First-principles data

With DFT-r2SCAN, we obtain for SrPdPtAl2 (space group No. 129) a volume-normalised absorption cross-section of a small spherical particle in water over 400–700 nm of 33 μm²/μm³ and a volume-normalised absorption cross-section of a small spherical particle in water over 700–1350 nm of 4.7 μm²/μm³.

With DFT-r2SCAN, we obtain for monoclinic Y$_2$Mg$_2$Ge$_3$ (yttrium magnesium germanide) (space group C2/m) a volume-normalised absorption cross-section of a small spherical particle in water over 400–700 nm of 15 μm²/μm³ and a volume-normalised absorption cross-section of a small spherical particle in water over 700–1350 nm of 6.2 μm²/μm³.

Calculations on Sc2MgSn2 (space group P4/mbm) with DFT-r2SCAN yield a volume-normalised absorption cross-section of a small spherical particle in water over 400–700 nm of 14 μm²/μm³ and a volume-normalised absorption cross-section of a small spherical particle in water over 700–1350 nm of 5.0 μm²/μm³.

With DFT-r2SCAN, we obtain for BaGa2Ge2 (space group P-3m1) a volume-normalised absorption cross-section of a small spherical particle in water over 400–700 nm of 8.9 μm²/μm³ and a volume-normalised absorption cross-section of a small spherical particle in water over 700–1350 nm of 4.0 μm²/μm³.

With DFT-r2SCAN, we obtain for monoclinic intermetallic Ta$_2$Nb$_3$Mo$_2$ (space group C2/m) a volume-normalised absorption cross-section of a small spherical particle in water over 400–700 nm of 11 μm²/μm³ and a volume-normalised absorption cross-section of a small spherical particle in water over 700–1350 nm of 4.2 μm²/μm³.

With DFT-r2SCAN, we obtain for BaRhPdSb2 (space group P4/nmm) a volume-normalised absorption cross-section of a small spherical particle in water over 400–700 nm of 29 μm²/μm³ and a volume-normalised absorption cross-section of a small spherical particle in water over 700–1350 nm of 7.5 μm²/μm³.

Calculations on Cu7Ag (space group I4/mmm) with DFT-r2SCAN yield a volume-normalised absorption cross-section of a small spherical particle in water over 400–700 nm of 29 μm²/μm³ and a volume-normalised absorption cross-section of a small spherical particle in water over 700–1350 nm of 0.96 μm²/μm³.

With DFT-r2SCAN, we obtain for tetragonal intermetallic CoPtSn$_4$ (space group P4/mmm) a volume-normalised absorption cross-section of a small spherical particle in water over 400–700 nm of 12 μm²/μm³ and a volume-normalised absorption cross-section of a small spherical particle in water over 700–1350 nm of 5.5 μm²/μm³.

Calculations on cubic intermetallic ScHfNiCu (space group F-43m) with DFT-r2SCAN yield a volume-normalised absorption cross-section of a small spherical particle in water over 400–700 nm of 20 μm²/μm³ and a volume-normalised absorption cross-section of a small spherical particle in water over 700–1350 nm of 9.8 μm²/μm³.

Calculations on monoclinic intermetallic PdZn$_2$ (space group C2/c) with DFT-r2SCAN yield a volume-normalised absorption cross-section of a small spherical particle in water over 400–700 nm of 21 μm²/μm³ and a volume-normalised absorption cross-section of a small spherical particle in water over 700–1350 nm of 4.9 μm²/μm³.

With DFT-r2SCAN, we obtain for tetragonal intermetallic Zr$_2$Pd$_2$Al (space group P4/mbm) a volume-normalised absorption cross-section of a small spherical particle in water over 400–700 nm of 14 μm²/μm³ and a volume-normalised absorption cross-section of a small spherical particle in water over 700–1350 nm of 4.3 μm²/μm³.

Calculations on Bi3Te2Se (space group P-3m1) with r2SCAN+rVV10 yield a volume-normalised absorption cross-section of a small spherical particle in water over 400–700 nm of 6.5 μm²/μm³ and a volume-normalised absorption cross-section of a small spherical particle in water over 700–1350 nm of 1.8 μm²/μm³.

With DFT-r2SCAN, we obtain for tetragonal HfZr$_4$C$_4$ (hafnium zirconium carbide) (space group I4/m) a volume-normalised absorption cross-section of a small spherical particle in water over 400–700 nm of 16 μm²/μm³ and a volume-normalised absorption cross-section of a small spherical particle in water over 700–1350 nm of 6.0 μm²/μm³.

Calculations on monoclinic ordered TiGe$_{0.75}$Si$_{0.25}$ (space group P2$_1$/m) with DFT-r2SCAN yield a volume-normalised absorption cross-section of a small spherical particle in water over 400–700 nm of 16 μm²/μm³ and a volume-normalised absorption cross-section of a small spherical particle in water over 700–1350 nm of 5.3 μm²/μm³.

Calculations on monoclinic AuSnAs$_2$ (gold tin arsenide) (space group C2/m) with DFT-r2SCAN yield a volume-normalised absorption cross-section of a small spherical particle in water over 400–700 nm of 13 μm²/μm³ and a volume-normalised absorption cross-section of a small spherical particle in water over 700–1350 nm of 5.4 μm²/μm³.

Calculations on monoclinic intermetallic Rh$_2$Pt$_2$Cu (space group C2/m) with DFT-r2SCAN yield a volume-normalised absorption cross-section of a small spherical particle in water over 400–700 nm of 9.0 μm²/μm³ and a volume-normalised absorption cross-section of a small spherical particle in water over 700–1350 nm of 1.6 μm²/μm³.

With DFT-r2SCAN, we obtain for cubic intermetallic MnIrZn$_2$ (space group Fm-3m) a volume-normalised absorption cross-section of a small spherical particle in water over 400–700 nm of 13 μm²/μm³ and a volume-normalised absorption cross-section of a small spherical particle in water over 700–1350 nm of 5.2 μm²/μm³.

Calculations on cubic intermetallic ZrCoRuSn (space group F-43m) with DFT-r2SCAN yield a volume-normalised absorption cross-section of a small spherical particle in water over 400–700 nm of 7.0 μm²/μm³ and a volume-normalised absorption cross-section of a small spherical particle in water over 700–1350 nm of 4.4 μm²/μm³.

With DFT-r2SCAN, we obtain for orthorhombic intermetallic La$_3$CuZn$_3$ (space group Imm2) a volume-normalised absorption cross-section of a small spherical particle in water over 400–700 nm of 25 μm²/μm³ and a volume-normalised absorption cross-section of a small spherical particle in water over 700–1350 nm of 4.0 μm²/μm³.

With r2SCAN+rVV10, we obtain for rhombohedral intermetallic SrCaPtAl (space group R3m) a volume-normalised absorption cross-section of a small spherical particle in water over 400–700 nm of 47 μm²/μm³ and a volume-normalised absorption cross-section of a small spherical particle in water over 700–1350 nm of 10 μm²/μm³.

Calculations on PtZn5 (space group Cmmm) with DFT-r2SCAN yield a volume-normalised absorption cross-section of a small spherical particle in water over 400–700 nm of 15 μm²/μm³ and a volume-normalised absorption cross-section of a small spherical particle in water over 700–1350 nm of 3.1 μm²/μm³.

Calculations on TiRhGe (space group Pnma) with DFT-r2SCAN yield a volume-normalised absorption cross-section of a small spherical particle in water over 400–700 nm of 13 μm²/μm³ and a volume-normalised absorption cross-section of a small spherical particle in water over 700–1350 nm of 3.7 μm²/μm³.

With DFT-r2SCAN, we obtain for Ca2Zn3Ga5 (space group P-4m2) a volume-normalised absorption cross-section of a small spherical particle in water over 400–700 nm of 11 μm²/μm³ and a volume-normalised absorption cross-section of a small spherical particle in water over 700–1350 nm of 5.5 μm²/μm³.

Calculations on tetragonal intermetallic ZrPd$_6$Au$_2$ (space group P4$_2$/mnm) with DFT-r2SCAN yield a volume-normalised absorption cross-section of a small spherical particle in water over 400–700 nm of 13 μm²/μm³ and a volume-normalised absorption cross-section of a small spherical particle in water over 700–1350 nm of 5.2 μm²/μm³.

With DFT-r2SCAN, we obtain for tetragonal intermetallic CrNiIr$_6$ (space group P4/mmm) a volume-normalised absorption cross-section of a small spherical particle in water over 400–700 nm of 7.4 μm²/μm³ and a volume-normalised absorption cross-section of a small spherical particle in water over 700–1350 nm of 2.6 μm²/μm³.

Calculations on rhombohedral Y$_8$GeSb$_4$Se$_3$ (space group R-3m) with r2SCAN+rVV10 yield a volume-normalised absorption cross-section of a small spherical particle in water over 400–700 nm of 13 μm²/μm³ and a volume-normalised absorption cross-section of a small spherical particle in water over 700–1350 nm of 7.8 μm²/μm³.

Calculations on CsCd2 (space group Imma) with DFT-r2SCAN yield a volume-normalised absorption cross-section of a small spherical particle in water over 400–700 nm of 22 μm²/μm³ and a volume-normalised absorption cross-section of a small spherical particle in water over 700–1350 nm of 11 μm²/μm³.

With DFT-r2SCAN, we obtain for tetragonal intermetallic NbWRhIr (space group I-4m2) a volume-normalised absorption cross-section of a small spherical particle in water over 400–700 nm of 8.4 μm²/μm³ and a volume-normalised absorption cross-section of a small spherical particle in water over 700–1350 nm of 5.3 μm²/μm³.

With DFT-r2SCAN, we obtain for orthorhombic Y$_2$AuB$_2$ (yttrium gold boride) (space group Cmmm) a volume-normalised absorption cross-section of a small spherical particle in water over 400–700 nm of 26 μm²/μm³ and a volume-normalised absorption cross-section of a small spherical particle in water over 700–1350 nm of 7.8 μm²/μm³.

With DFT-r2SCAN, we obtain for orthorhombic intermetallic LaPdZn$_2$ (space group Cmcm) a volume-normalised absorption cross-section of a small spherical particle in water over 400–700 nm of 17 μm²/μm³ and a volume-normalised absorption cross-section of a small spherical particle in water over 700–1350 nm of 6.0 μm²/μm³.

With DFT-r2SCAN, we obtain for antiperovskite SnCo$_3$C (space group Pm-3m) a volume-normalised absorption cross-section of a small spherical particle in water over 400–700 nm of 14 μm²/μm³ and a volume-normalised absorption cross-section of a small spherical particle in water over 700–1350 nm of 5.4 μm²/μm³.

With DFT-r2SCAN, we obtain for tetragonal intermetallic Ni$_4$PdPt$_3$ (space group P4/mmm) a volume-normalised absorption cross-section of a small spherical particle in water over 400–700 nm of 17 μm²/μm³ and a volume-normalised absorption cross-section of a small spherical particle in water over 700–1350 nm of 3.1 μm²/μm³.